{"compound": "HfGa5Al2B4", "space_group": "P-3m1", "method": "PBEsol", "total spin moment [μB/formula unit]": 0.00}